First-principles data

C2HgN2Se2 [No. 12] | SevenNet-l3i5+D3(BJ) (machine-learned potential) (remark: doubtful: it relaxed to a cell whose proportions differ from the given one's by over 8%) | unit cell volume (14 atoms) 297.3 Å³ | volume per atom 21.24 Å³
Ca5As2Te [No. 140] | DFT (PBE) | cell volume V (32 atoms) 922.9 Å³
LiSr4B3N6 [No. 229] | r2SCAN meta-GGA | unit cell volume (Z = 2) 412.7 Å³
BaTiO3 [Amm2] | rigid-ion Morse (force field) (remark: doubtful) | volume of the conventional unit cell (10 atoms) 128.2 Å³